r2SCAN shifted to the HSE06 gap + spin-orbit coupling gives tetragonal CsRb2Au3 [#123] a calculated onset above band gap of 0.98 eV, an onset of direct absorption at 10 per μm of 2.08 eV, a direct absorption at 589 nm of 11 per μm and an efficiency of an ideal solar cell 0.5 μm thick by direct absorption of 7.1 %.
r2SCAN+rVV10 shifted to the HSE06 gap predicts that (NH4)2Se2 [Amm2] has a calculated onset above band gap of 1.02 eV, an onset of direct absorption at 10 per μm of 3.91 eV, a direct absorption at 589 nm of 0.00 per μm and an efficiency of an ideal solar cell 0.5 μm thick by direct absorption of 6.0 %.
r2SCAN shifted to the HSE06 gap predicts that rhombohedral TmCu3S3 [#148] (remark: 4f levels left out) has a calculated onset above band gap of 0.35 eV, an onset of direct absorption at 10 per μm of 3.10 eV, a direct absorption at 589 nm of 0.00 per μm and an efficiency of an ideal solar cell 0.5 μm thick by direct absorption of 8.4 %.
r2SCAN+rVV10 shifted to the HSE06 gap predicts that orthorhombic Tl2Ag2GeTe4 [#42] has a calculated onset above band gap of 0.46 eV, an onset of direct absorption at 10 per μm of 1.68 eV, a direct absorption at 589 nm of 30 per μm and an efficiency of an ideal solar cell 0.5 μm thick by direct absorption of 18.4 %.
r2SCAN+rVV10 shifted to the HSE06 gap predicts that triclinic C11H10BF2IN2 [#2] has a calculated onset above band gap of 0.05 eV, an onset of direct absorption at 10 per μm of 2.46 eV, a direct absorption at 589 nm of 0.00 per μm and an efficiency of an ideal solar cell 0.5 μm thick by direct absorption of 12.3 %.
r2SCAN+rVV10 shifted to the HSE06 gap predicts that tetragonal Cs2PdSe8 [#142] has a calculated onset above band gap of 0.30 eV, an onset of direct absorption at 10 per μm of 2.55 eV, a direct absorption at 589 nm of 0.019 per μm and an efficiency of an ideal solar cell 0.5 μm thick by direct absorption of 13.6 %.
r2SCAN+rVV10 shifted to the HSE06 gap predicts that tetragonal Ra2PoSe2 [#139] has a calculated onset above band gap of 0.73 eV, an onset of direct absorption at 10 per μm of 2.83 eV, a direct absorption at 589 nm of 0.00 per μm and an efficiency of an ideal solar cell 0.5 μm thick by direct absorption of 8.6 %.
r2SCAN+rVV10 shifted to the HSE06 gap gives monoclinic Cs2PaPu2Se6 [#12] a calculated onset above band gap of 0.00 eV, an onset of direct absorption at 10 per μm of 2.23 eV, a direct absorption at 589 nm of 0.00 per μm and an efficiency of an ideal solar cell 0.5 μm thick by direct absorption of 10.9 %.